GGA-PBEsol gives Al5 Cd1 Mn1 in Ama2 a unit cell volume of 446.1 Å³, a number of atoms in the cell of 28 and a volume per atom of 15.93 Å³.